Calculated properties

At the HSE06 level, KNb₁₃O₃₃ (space group P1) shows a theoretical minimum vertical gap between the valence and conduction bands of 3.61 eV.
According to r²SCAN+U, K2CaNpF8 (space group I-4m2) has a ΔE_f of -3.77 eV atom⁻¹.
According to r²SCAN, FePd5 (space group P-62m) has an absorption cross section per particle volume (C_abs/V) for a small sphere immersed in water, 400 to 700 nm of 14 μm²/μm³ and an absorption cross section per particle volume (C_abs/V) for a small sphere immersed in water, 700 to 1350 nm of 3.4 μm²/μm³.
At the r²SCAN level, LaMgAg4Zn2 (space group R-3m) shows a Zn 3d electron count per atom (filled states) of 10 and a centre of gravity of the occupied Zn 3d states with respect to the Fermi energy of -7.47 eV.
At the PBEsol level, BaMg₂AgIn (space group Fmm2) shows an atomic volume of 27.4 Å3/atom.
At the r²SCAN+U+rVV10 level, VNICl₃ (space group P1̄) (at T = 300 K) shows a lattice thermal conductivity of 1.2 W/(m K), an isotopically pure lattice thermal conductivity of 1.2 W/(m K), a lattice thermal conductivity of a polycrystal with 100 nm grains of 1.0 W/(m K), a lattice thermal diffusivity α_L of 0.87 mm²/s, an isochoric heat capacity per unit volume of 1.39 MJ/(m³ K) and an anharmonic linewidth/frequency (heat-capacity-weighted, %) of 2.5.
At the r²SCAN+U and HSE06 level, Ba₃Mn₂PtO₉ (space group R3̄m) shows a maximum polar LO phonon wavenumber of 737 cm-1.
At the r²SCAN level, Th₂(CN₂)N₂ (space group I4/mmm) shows an electron band mass of 0.66 m0.
According to HSE06, Cs₂CdSnTe₄ (space group I4̄2m) (temperature: 300) has a lattice part of the thermal conductivity parallel to c at 300 K (Boltzmann transport theory, HSE06 hybrid DFT) of 1.09 W/(m K).
At the SevenNet-l3i5 (machine-learned potential) level, CdLa3O (space group Pm-3m) shows a polycrystalline longitudinal elastic wave velocity v_l of 3.541 km/s, a transverse elastic wave velocity in the polycrystal of 1.649 km/s and a θ_D from the mean sound velocity of 183.6 K.
According to PBE0, O-site N next to an O vacancy in InGaZnO₄ (space group P2/m) (ordered alloy) (remark: N_O–v_O(+6) may not be converged; N_O(+4) may not be converged) has a binding energy E_b ((N_O-V_O)⁶⁺ from N_O⁴⁺ + V_O²⁺, energy released on pairing) of -1.68 eV.
According to r²SCAN, Zr₂Pd₂AgAuIn₂ (space group P4̄m2) has a Zr-4d N(E_F) per eV per Zr atom of 0.84, a Pd-4d N(E_F) per eV per Pd atom of 0.19, an Ag-4d N(E_F) per eV per Ag atom of 0.063, an Au-5d N(E_F) per eV per Au atom of 0.13, an In-5s N(E_F) per eV per In atom of 0.019 and an In-5p N(E_F) per eV per In atom of 0.28.